orthorhombic Ca$_2$Fe$_2$O$_5$ (Pnma) by r²SCAN+U -> volume of the unit cell 447.8 Å³, number of formula units Z 4
tetragonal HfIr$_5$Cd$_4$ (P4/mmm) by DFT-r2SCAN -> volume of the unit cell 167.5 Å³, number of formula units Z 1, volume per atom 16.75 Å³
monoclinic Ga$_2$Se$_2$S (Cm) by DFT-r2SCAN -> volume of the unit cell (Z = 4) 527.8 Å³
rhombohedral CuSnBi (R$\bar{3}$m) by HSE06+D3(BJ) -> volume of the unit cell (hexagonal axes) 413.8 Å³, number of formula units Z 6
rhombohedral Mg$_4$SnSeTe$_4$ (R3m) by DFT (LDA) -> volume of the unit cell (hexagonal axes) 774.6 Å³, number of atoms in the cell 30
β-SrBr$_2$ (Fm$\bar{3}$m) by PET-OMAD-S (machine-learned potential) -> volume of the unit cell (Z = 4) 389.8 Å³
triclinic K$_2$In$_2$SiGe$_3$O$_{12}$ (P1) by DFT-r2SCAN -> volume of the unit cell 262.7 Å³, number of atoms in the cell 20, volume per atom 13.13 Å³
SrSi2 (P-3m1) by PET-OMat-S (machine-learned potential) -> volume of the unit cell 70.76 Å³, number of formula units Z 1, volume per atom 23.59 Å³
cubic YGa$_3$ (Pm$\bar{3}$m) by PET-OMAD-S (machine-learned potential) -> volume of the unit cell (Z = 1) 74.54 Å³
tetragonal Co$_2$VGe$_2$ (I4/mmm) by DFT-PBEsol -> volume of the unit cell (Z = 2) 131.7 Å³
gamma-TiAl by AM05 -> volume of the unit cell 31.62 Å³, number of atoms in the cell 2
cubic Si$_5$Ge$_3$ (P$\bar{4}$3m) by DFT-PBEsol -> volume of the unit cell (8 atoms) 168.8 Å³
triclinic AgBiP$_2$S$_6$ (P$\bar{1}$) by vdW-DF2 -> volume of the unit cell (Z = 2) 499.4 Å³
Mg2Zn8Se2Te3S5 (Pm) by DFT-r2SCAN -> volume of the unit cell 467.3 Å³, number of formula units Z 1, volume per atom 23.37 Å³
IrZr (Pm-3m) by DFT-PBEsol -> volume of the unit cell 34.79 Å³, number of formula units Z 1, volume per atom 17.39 Å³
trigonal Li$_3$LaSb$_2$ (P$\bar{3}$m1) by DFT (LDA) -> volume of the unit cell 129.8 Å³, number of atoms in the cell 6
cubic MoP$_2$ (Fd$\bar{3}$m) by DFT-HSE06 -> volume of the unit cell (Z = 8) 1096 Å³
tetragonal GeSi$_9$ (I$\bar{4}$) by DFT-r2SCAN -> volume of the unit cell 406.9 Å³, number of formula units Z 2
SnV2O6 (P-31m) by DFT-r2SCAN -> volume of the unit cell (9 atoms) 93.51 Å³
GaAlB2N4 (R3m) by LAK -> volume of the unit cell (hexagonal axes) 204.9 Å³, number of formula units Z 3
tetragonal LaIn$_{14}$As (P4/mmm) by r²SCAN+rVV10 -> volume of the unit cell (48 atoms) 1244 Å³
trigonal Ti$_2$CuAl (P3m1) by PET-MAD-S 1.6 (machine-learned potential) -> volume of the unit cell (Z = 1) 61.64 Å³
tetragonal Zr$_4$IrPt (P4/mcc) by DFT-r2SCAN -> volume of the unit cell (12 atoms) 243.0 Å³, volume per atom 20.25 Å³
Ho2V2O7 (Fd-3m) by r²SCAN+U+rVV10 -> volume of the unit cell (88 atoms) 981.2 Å³
orthorhombic SrAuZn$_2$Ga (Imm2) by DFT (LDA) -> volume of the unit cell (Z = 2) 195.0 Å³
tetragonal YRu$_4$Si$_6$ (I$\bar{4}$2m) by MACE-MPA-0 (machine-learned potential) -> volume of the unit cell 362.4 Å³, number of atoms in the cell 22
rhombohedral ScAg$_3$GaBi$_3$ (R3m) by r²SCAN+rVV10 -> volume of the unit cell (hexagonal axes) 608.4 Å³, number of formula units Z 3
monoclinic KTiCl$_4$ (C2/c) by r²SCAN+U+rVV10 -> volume of the unit cell 763.7 Å³, number of atoms in the cell 24
orthorhombic ScRuGe$_2$ (Pbam) by DFT-r2SCAN -> volume of the unit cell 783.4 Å³, number of formula units Z 12, volume per atom 16.32 Å³
Co24Pt5 (I-43m) by DFT-r2SCAN -> volume of the unit cell 674.5 Å³, number of formula units Z 2
Zr2CoPtCu2In2 (P-4m2) by MACE-MPA-0 (machine-learned potential) -> volume of the unit cell 135.4 Å³, number of atoms in the cell 8
monoclinic Ag$_3$BiSe$_4$ (C2/m) by DFT (LDA) -> volume of the unit cell 349.1 Å³, number of atoms in the cell 16